First-principles data

We ran DFT-r2SCAN on Ba1 F6 Ir1 (No. 148) and found that its Wulff shape elongation is 1.77, its particle flatness (Wulff model) is 1, its Wulff area ratio A$_{hkl}$/A$_{total}$ for the dominant form is 73 %, its area-weighted mean surface energy from the Wulff construction is 0.32 J/m2, its formation energy ΔE$_{f}$ for a 5 nm crystallite is -2.686 eV per atom and its degree of sphericity of the equilibrium crystal habit is 0.87.